According to r²SCAN+D4, monoclinic ThTeO<sub>4</sub> [P2<sub>1</sub>/c, No. 14] has a unit cell volume of 372.2 Å³, a number of formula units Z of 4 and a volume per atom of 15.51 Å³.
According to PBEsol, KBi2NbO6 [C2/m] has a unit cell volume of 613.4 Å³, a number of formula units Z of 4 and a volume per atom of 15.34 Å³.